DFT results

Crystal	Symmetry	Theory	Result
Co8 Fe2 Ni5 Pd1	Cm	DFT (PBEsol)	unit cell volume 344.7 Å³; number of formula units Z 2
Nb2 Ru1 Ti2	R-3m	MACE-MPA-0 (machine-learned potential)	unit cell volume (hexagonal axes, 15 atoms) 249.5 Å³; volume per atom 16.63 Å³
C18H14F4I2N2S2	P-1	r²SCAN+rVV10	unit cell volume (42 atoms) 522.1 Å³
C1 Ca1 Ta1 W1	Amm2	DFT (r2SCAN)	unit cell volume (Z = 40) 3200 Å³; volume per atom 20.00 Å³
t-hafnium(IV) oxide	-	DFT (r2SCAN)	unit cell volume (6 atoms) 65.60 Å³
In2GaN3	Cmc21	DFT (PBEsol)	unit cell volume (Z = 4) 335.1 Å³
Fe3 Ni1 O24 P6 V2	P1	r²SCAN+U	unit cell volume 421.6 Å³; number of formula units Z 1; volume per atom 11.71 Å³
W2Re	Fmmm	PET-OMat-S (machine-learned potential)	unit cell volume 189.8 Å³; number of formula units Z 4
Al1 As1 Ga1 N1	Pmn21	hybrid DFT (HSE06)	unit cell volume 124.7 Å³; number of formula units Z 2
Au8 Sb1	I4/mmm	DFT (r2SCAN)	unit cell volume (18 atoms) 330.3 Å³; volume per atom 18.35 Å³
Cs1 F6 Rb1 Sn1	P3m1	PET-MAD-S 1.6+D3(BJ) (machine-learned potential)	unit cell volume (9 atoms) 159.3 Å³
titanium(IV) oxide	P6222	DFT (PBEsol)	unit cell volume (Z = 3) 177.4 Å³; volume per atom 19.71 Å³
Cu1 In1 O6 Si2	R3	DFT (PBEsol)	unit cell volume (hexagonal axes) 295.2 Å³; number of formula units Z 3
Mg3 O4 Zn1	Imm2	hybrid DFT (HSE06)	unit cell volume 177.4 Å³; number of atoms in the cell 16
Al3 Au1 La1	I4mm	DFT (r2SCAN)	unit cell volume (10 atoms) 208.4 Å³
CuSnBi	F-43m	DFT-LDA	unit cell volume 278.1 Å³; number of formula units Z 4
O8 V3 W1	Cmmm	PET-OMat-S (machine-learned potential)	unit cell volume (24 atoms) 264.5 Å³
Mg4SSe3	R3m	MACE-MPA-0 (machine-learned potential)	unit cell volume (hexagonal axes) 628.0 Å³; number of formula units Z 3
Y2Ni3AsCl	R3m	DFT (PBEsol)	unit cell volume (hexagonal axes) 358.0 Å³; number of formula units Z 3; volume per atom 17.05 Å³
TlSe-type thallium indium selenide	-	PET-OMAD-S (machine-learned potential)	unit cell volume (16 atoms) 434.1 Å³
La2 Ni1 S6 Zn1	P21/c	r²SCAN+rVV10	unit cell volume 812.0 Å³; number of atoms in the cell 40
Al1 B1 In1 P3	P3m1	MACE-MPA-0 (machine-learned potential)	unit cell volume 118.3 Å³; number of formula units Z 1
Al1 Ca2 Nb1 O6	C2/m	DFT (r2SCAN)	unit cell volume (Z = 2) 222.4 Å³
H3 Li1 O5 S1	Pna21	DFT (r2SCAN)	unit cell volume (40 atoms) 395.2 Å³; volume per atom 9.880 Å³